First-principles data

MgGe₀.₁₂₅Si₀.₈₇₅As₂ in I4̄2d, substitutionally disordered alloy; DFT-HSE06; calculated VBM–CBM gap 1.82 eV
RaSnO₃ in Pm3̄m; DFT-HSE06; calculated VBM–CBM gap 2.04 eV